Calculated properties

r²SCAN gives rhombohedral MgPdO3 in R3c, rhombohedral (at 300 K) an a-axis lattice thermal conductivity of a single 100 nm grain of 16 W m⁻¹ K⁻¹, a b-axis lattice thermal conductivity of a single 100 nm grain of 16 W m⁻¹ K⁻¹ and a lattice thermal conductivity along the c axis within a single 100 nm grain of 19 W m⁻¹ K⁻¹.